La3CuSiS7 (space group No. 173), Si-on-Cu antisite by HSE06 → transition level above valence band (+3/+2) 0.90 eV, transition level below conduction band (+3/+2) 1.77 eV, transition level above valence band (+2/+1) 1.55 eV, transition level below conduction band (+2/+1) 1.12 eV
PdGeS3 (space group No. 12), S-site vacancy, Wyck. 4i, x/a = 0.42, y/b = 0, z/c = 0.71 by DD-RSH-CAM → transition level above valence band (0/-1) 2.00 eV, transition level below conduction band (0/-1) 0.73 eV, transition level above valence band (-1/-2) 2.51 eV, transition level below conduction band (-1/-2) 0.23 eV
Ge2TeSe (space group No. 160), F replacing Te by HSE06 → transition level above valence band (0/-1) 0.01 eV, transition level below conduction band (0/-1) 0.44 eV
M'-YTaO4 (space group P2/c), Ta on Y's site by HSE06 → transition level above valence band (-1/-2) 5.22 eV, transition level below conduction band (-1/-2) 0.45 eV, transition level above valence band (-2/-3) 5.61 eV, transition level below conduction band (-2/-3) 0.06 eV